Computed values

Mn5Sb4 (P-6m2); r2SCAN + SOC; MCA constant 1.55 MJ/m³; magnetic anisotropy energy (MAE) 0.36 meV per magnetic atom; μ₀H_a 3.4 T; hardness parameter κ 1.23; theoretical limit of the magnetic energy product (BH)_max 258 kJ/m³; magnetic polarization J (spin only) 1.14 T
BaMnSnF6 (P3); r2SCAN + SOC; MCA constant 0.016 MJ/m³; magnetic anisotropy energy (MAE) 0.014 meV per magnetic atom
Cu4CrTe4 (I-42m); r2SCAN + SOC; MCA constant -0.72 MJ/m³; magnetic anisotropy energy (MAE) -0.95 meV per magnetic atom; magnetic polarization J (spin only) 0.14 T
SrMnSeO6 (P312); r2SCAN + SOC; MCA constant 0.084 MJ/m³; magnetic anisotropy energy (MAE) 0.059 meV per magnetic atom
CrPS4 (C2/m); r2SCAN + SOC; MCA constant 0.024 MJ/m³; magnetic anisotropy energy (MAE) 0.018 meV per magnetic atom
monoclinic Pd8Fe2As (C2/m); r2SCAN + SOC; MCA constant 0.50 MJ/m³; magnetic anisotropy energy (MAE) 0.25 meV per magnetic atom; μ₀H_a 2.1 T; hardness parameter κ 1.32; theoretical limit of the magnetic energy product (BH)_max 72 kJ/m³; magnetic polarization J (spin only) 0.60 T
CrPd6Bi (P4/mmm); r2SCAN + SOC; MCA constant 0.60 MJ/m³; magnetic anisotropy energy (MAE) 0.48 meV per magnetic atom
FeIr2Al4 (R-3m); r2SCAN + SOC; MCA constant -2.14 MJ/m³; magnetic anisotropy energy (MAE) -1.4 meV per magnetic atom; magnetic polarization J (spin only) 0.27 T